First-principles data

Q: What does PET-OMat-S (machine-learned potential) give for ordered Hg0.25Zn0.5Cd0.25S0.25Se0.75 in Cm ((001) in-plane biaxial strain of +1.5%, no out-of-plane cell relaxation)?
A: The lowest zone-centre optic mode frequency (negative when imaginary) is 29.15 cm^-1.

Task: estimate the DFT (r2SCAN) result for hexagonal zirconium(II) oxide (uniaxial strain ∥ [1-100]: +1.6%).
Answer: lowest zone-centre optic mode frequency (negative when imaginary) 189.2 cm^-1